Computed values

crystal & space group & functional & result \\
\hline
Mg3VRh4 & P4/mmm & DFT (r2SCAN) & partial DOS of V 3d states at E_F per eV and V atom 1.40; partial DOS of Rh 4d states at E_F per eV and Rh atom 0.48 \\
PuPt2Si2 & P4/nmm & DFT (r2SCAN) & partial DOS of Pu 6d states at E_F per eV and Pu atom 0.47; partial DOS of Pu 5f states at E_F per eV and Pu atom 2.19; partial DOS of Pt 5d states at E_F per eV and Pt atom 0.29; partial DOS of Si 3p states at E_F per eV and Si atom 0.27 \\
CoNbS2 & P2_1/c & DFT (r2SCAN) & partial DOS of Co 3d states at E_F per eV and Co atom 0.33; partial DOS of Nb 4d states at E_F per eV and Nb atom 0.32; partial DOS of S 3p states at E_F per eV and S atom 0.061 \\
La3CoCu2 & Pnma & DFT (r2SCAN) & partial DOS of La 5d states at E_F per eV and La atom 1.04; partial DOS of La 4f states at E_F per eV and La atom 0.094; partial DOS of Co 3d states at E_F per eV and Co atom 0.70; partial DOS of Cu 3d states at E_F per eV and Cu atom 0.085 \\
Ti4PdPt & P4/mmm & DFT (r2SCAN) & partial DOS of Ti 3d states at E_F per eV and Ti atom 0.54; partial DOS of Pd 4d states at E_F per eV and Pd atom 0.20; partial DOS of Pt 5d states at E_F per eV and Pt atom 0.23 \\
Ho3Pt & Pnma & DFT (r2SCAN) & partial DOS of Ho 5d states at E_F per eV and Ho atom 0.95; partial DOS of Pt 5d states at E_F per eV and Pt atom 0.14 \\
CoPdGe2 & Pmc2_1 & DFT (r2SCAN) & partial DOS of Co 3d states at E_F per eV and Co atom 0.26; partial DOS of Pd 4d states at E_F per eV and Pd atom 0.065; partial DOS of Ge 4s states at E_F per eV and Ge atom 0.018; partial DOS of Ge 4p states at E_F per eV and Ge atom 0.10 \\
YRh2Pd3 & Cmmm & DFT (r2SCAN) & partial DOS of Y 4d states at E_F per eV and Y atom 0.21; partial DOS of Pd 4d states at E_F per eV and Pd atom 0.53; partial DOS of Rh 4d states at E_F per eV and Rh atom 1.31 \\
TiVRu2 & Fm-3m & DFT (r2SCAN) & partial DOS of Ti 3d states at E_F per eV and Ti atom 0.43; partial DOS of V 3d states at E_F per eV and V atom 1.51; partial DOS of Ru 4d states at E_F per eV and Ru atom 0.38 \\
Co3Si & Pmmn & DFT (r2SCAN) & partial DOS of Co 3d states at E_F per eV and Co atom 1.32; partial DOS of Si 3p states at E_F per eV and Si atom 0.22 \\
TaV2Sb & P42/mmc & DFT (r2SCAN) & partial DOS of Ta 5d states at E_F per eV and Ta atom 0.28; partial DOS of V 3d states at E_F per eV and V atom 0.50; partial DOS of Sb 5s states at E_F per eV and Sb atom 0.002; partial DOS of Sb 5p states at E_F per eV and Sb atom 0.028 \\
Y3Zn2Al4 & C2/m & DFT (r2SCAN) & partial DOS of Y 4d states at E_F per eV and Y atom 0.98; partial DOS of Zn 3d states at E_F per eV and Zn atom 0.017; partial DOS of Al 3p states at E_F per eV and Al atom 0.28 \\